First-principles data

| Compound | Space group | Case | Method | Surface energy per unit area [J m⁻²] |
|---|---|---|---|---|
| Hg1 N1 Sc3 | No. 221 | (110)-oriented surface | r²SCAN+rVV10 | 2.02 |